Computed values

crystal, space group, method, remark, result
rhombohedral K2Na2ScIn3O8, R-3m, r²SCAN, -, net magnetic moment 0.00 μB per formula unit
orthorhombic La2CuO4, -, GGA-PBE, -, total magnetic moment per formula unit 0.00 μB
tetragonal Ta4AlGe, P4/mcc, GGA-PBE, -, net magnetic moment 0.00 μB per formula unit
tetragonal W2BeB2, P4/mbm, r²SCAN, -, total magnetic moment per formula unit 0.00 μB
rhombohedral LiSc3I8, R-3m, r2SCAN+rVV10, -, total magnetic moment 2.00 μB/formula unit
cubic Eu2RuH6, Fm-3m, r²SCAN, -, net moment 14.00 μB/formula unit
RuCo4Cu, C2/m, GGA-PBEsol, another spin order may be lower, net magnetic moment 6.10 μB/formula unit
Lu5NiPb3, P63/mcm, r²SCAN, -, net moment per formula unit 0.00 μB
tetragonal PaUS4, I4_1/amd, r²SCAN, -, magnetic moment 3.0 μB/formula unit
RhIn, P4/mmm, r2SCAN+rVV10, -, total spin moment 0.00 μB per formula unit
monoclinic TaCl3, C2/m, r2SCANh, -, magnetic moment 0.00 μB per formula unit
LiCaPtSb, F-43m, r²SCAN, -, total magnetic moment 0.00 μB per formula unit
tetragonal FeNi9Zn2, P4/mmm, r²SCAN, -, net magnetic moment 7.71 μB per formula unit
rhombohedral Ti3O2, R-3c, r²SCAN, -, magnetic moment 0.00 μB per formula unit
NbV2, Fd-3m, GGA-PBE, -, total magnetic moment per formula unit 0.00 μB
rhombohedral Ba4PdO6, R-3c, HSEsol, -, total spin moment 0.00 μB per formula unit
orthorhombic Mg2FeGa3S8, Imm2, r²SCAN, -, magnetic moment 0.00 μB/formula unit
trigonal NbBS, P-3m1, r2SCAN+rVV10, -, net magnetic moment 0.00 μB/formula unit
cubic PdAl, P2_13, r²SCAN, -, magnetic moment per formula unit 0.00 μB
tetragonal Co3Au3Sn2, P-4m2, HISS, another spin order may be lower, magnetic moment 5.04 μB per formula unit
orthorhombic K2BaIrO5, Immm, r²SCAN, -, total magnetic moment per formula unit 0.00 μB
orthorhombic MnCoB2, Amm2, GGA-PBE, -, magnetic moment 1.78 μB/formula unit
Au7Sn2C, C2/m, r²SCAN, -, net magnetic moment 0.00 μB per formula unit
hexagonal CeNi6Al3, P6/mmm, GGA-PBE, -, total spin moment 0.00 μB/formula unit